First-principles data

| crystal | symmetry | theory | result |
|---|---|---|---|
| AsO | P-1, No. 2 | rVV10 | unit cell volume 63.77 Å³; number of formula units Z 2; volume per atom 15.94 Å³ |
| GaBP2 | P-4m2 | LC-ωPBE | unit cell volume 60.28 Å³; number of atoms in the cell 4; volume per atom 15.07 Å³ |
| YTi2S4I | P4/mmm, No. 123 | DFT (PBEsol) | unit-cell volume 196.4 Å³; number of atoms in the cell 8 |
| In2Al2N3Sb | R3m, No. 160 | PET-OMat-S (machine-learned potential) | unit-cell volume (hexagonal axes, Z = 3) 406.4 Å³ |